Calculated properties

compound; functional; remark; result
cubic MgS(100)/cubic BN(100) interface; r2SCAN+rVV10 with HSE06 band edges; -; "valence band offset of MgS with respect to BN 0.19 eV; conduction band offset of MgS with respect to BN -1.77 eV"
orthorhombic In4Se3(010)/tetragonal CsN3(110) interface; r2SCAN+rVV10 with HSE06 band edges; -; "valence band offset of In4Se3 with respect to CsN3 -0.14 eV; conduction band offset of In4Se3 with respect to CsN3 -4.92 eV"
tetragonal CuInS2(110)/cubic CuBr(110) interface; r2SCAN+rVV10 with HSE06 band edges; not checked against measurements; "valence band offset of CuInS2 with respect to CuBr -0.03 eV; conduction band offset of CuInS2 with respect to CuBr -1.03 eV"
cubic BaSe(100)/tetragonal BaS3(100) interface, coincidence cell 2; r2SCAN+rVV10 with HSE06 band edges; -; "valence band offset of BaSe with respect to BaS3 0.398 eV; conduction band offset of BaSe with respect to BaS3 0.614 eV"
tetragonal InGaAs2(100) [zincblende (110)]/trigonal ZrSe2(0001) interface; r2SCAN+rVV10 with HSE06 band edges; -; "valence band offset of InGaAs2 with respect to ZrSe2 0.61 eV; conduction band offset of InGaAs2 with respect to ZrSe2 0.32 eV"
tetragonal ZrO2(001)/cubic CsCl(100) interface; r2SCAN+rVV10 with HSE06 band edges; -; "valence band offset of ZrO2 with respect to CsCl -0.11 eV; conduction band offset of ZrO2 with respect to CsCl -1.01 eV"
cubic AlAs(110)/rhombohedral AlF3(10-14) interface; r2SCAN+rVV10 with HSE06 band edges; -; "valence band offset of AlAs with respect to AlF3 6.95 eV; conduction band offset of AlAs with respect to AlF3 -1.82 eV"
P63/mmc CuAlO2(10-10) on Fm-3m MgO(100); r2SCAN+rVV10 with HSE06 band edges; -; "valence band offset of CuAlO2 with respect to MgO 2.28 eV; conduction band offset of CuAlO2 with respect to MgO -0.91 eV"
cubic Li2S(110)/rhombohedral CaSnF6(01-12) interface; r2SCAN+rVV10 with HSE06 band edges; -; "valence band offset of Li2S with respect to CaSnF6 5.26 eV; conduction band offset of Li2S with respect to CaSnF6 1.61 eV"
hexagonal BN(0001)/cubic ScAuSn(110) interface; r2SCAN+rVV10 with HSE06 band edges; -; "valence band offset of BN with respect to ScAuSn -3.25 eV; conduction band offset of BN with respect to ScAuSn 2.12 eV"
hexagonal Si3N4(10-10)/rhombohedral Sb2Te3(0001) interface; r2SCAN+rVV10 with HSE06 band edges; -; "valence band offset of Si3N4 with respect to Sb2Te3 -1.94 eV; conduction band offset of Si3N4 with respect to Sb2Te3 3.63 eV"
orthorhombic InBr(110)/cubic ScAuSn(110) interface; r2SCAN+rVV10 with HSE06 band edges; -; "valence band offset of InBr with respect to ScAuSn -0.89 eV; conduction band offset of InBr with respect to ScAuSn 0.26 eV"
hexagonal BaAgSb(11-20)/orthorhombic RuAs2(101) interface; r2SCAN+rVV10 with HSE06 band edges; -; "valence band offset of BaAgSb with respect to RuAs2 0.63 eV; conduction band offset of BaAgSb with respect to RuAs2 -0.01 eV"
rhombohedral InBO3(10-11)/monoclinic InTaO4(010) interface; r2SCAN+rVV10 with HSE06 band edges; -; "valence band offset of InBO3 with respect to InTaO4 -0.0699 eV; conduction band offset of InBO3 with respect to InTaO4 -0.669 eV"
tetragonal MgF2(100)/orthorhombic Te2SO7(010) interface; r2SCAN+rVV10 with HSE06 band edges; -; "valence band offset of MgF2 with respect to Te2SO7 -1.65 eV; conduction band offset of MgF2 with respect to Te2SO7 3.16 eV"
tetragonal TbAsO4(100)/tetragonal SnO2(110) interface; r2SCAN+rVV10 with HSE06 band edges; 4f levels left out; "valence band offset of TbAsO4 with respect to SnO2 -0.335 eV; conduction band offset of TbAsO4 with respect to SnO2 2.81 eV"